Computed values

At the r2SCAN+rVV10 level, MgCdTeSe (space group R3m) shows an electron effective mass of 0.17 electron masses.
According to r2SCAN, tetragonal SrMg8Pd4 (space group I4/mmm) has a volume of 19.6 Å³ per atom.
At the r2SCAN+rVV10 level, amorphous La2O3–TiO2–Y2O3 (61.7 mol% La2O3, 26.1 mol% TiO2, 12.2 mol% Y2O3) (remark: a learned potential made the glass) shows an electronic dielectric constant of 4.28 and a static dielectric constant of 24.9.
At the EAM (force field) level, rhombohedral Co2Cu2Ni3 (space group R3m) shows a bulk modulus of 155 GPa.